DFT results

P$_{\mathrm{Al}}$ in ordered Ga$_{0.75}$Al$_{0.25}$P (P$\bar{4}$3m, no. 215) (under the most favorable growth conditions for the defect) was studied in r2SCAN with HSE06 band edges, where its formation energy with the Fermi level at midgap equals 1.89 eV.
Within r2SCAN with HSE06 band edges, F$_{\mathrm{O}}$ in BaSbO(BO$_{3}$) (Pnma, no. 62) (4c site at fractional coordinates (0.41, 0.25, 0.58), growth optimized for forming this defect) is found to have a formation energy with the Fermi level at midgap of 0.73 eV.
N$_{\mathrm{S}}$ in HgBeS$_{2}$ (mercury beryllium sulfide) (I$\bar{4}$2d, no. 122) (under the most favorable growth conditions for the defect) was studied in r2SCAN with HSE06 band edges, where its formation energy with the Fermi level at midgap equals 2.74 eV.
Interstitial F in BaAgSF (P4/nmm) (in the growth that favours it most) was studied in r2SCAN with HSE06 band edges (remark: further charges may be stable), where its formation energy with the Fermi level at midgap equals 1.06 eV.
Within r2SCAN with HSE06 band edges, V$_{\mathrm{N}}$ in o-zirconium(IV) nitride (4c site (0.01, 0.25, 0.77), in equilibrium with the host's decomposition products) (remark: further charges may be stable) is found to have a formation energy with the Fermi level at midgap of 0.79 eV.
Interstitial Ag in AgCu2PS4 (I-42m) (in the growth that favours it most) was studied in r2SCAN with HSE06 band edges (remark: further charges may be stable), where its formation energy with the Fermi level at midgap equals 1.97 eV.
Mg$_{\mathrm{Lu}}$ in zircon-type lutetium orthovanadate (under the most favorable growth conditions for the defect) was studied in r2SCAN with HSE06 band edges (remark: further charges may be stable), where its formation energy with the Fermi level at midgap equals 1.26 eV.
O$_{\mathrm{i}}$ in strontium gallate (P2$_{1}$/c, no. 14) (under the most favorable growth conditions for the defect) was studied in r2SCAN with HSE06 band edges (remark: further charges may be stable), where its formation energy with the Fermi level at midgap equals 2.17 eV.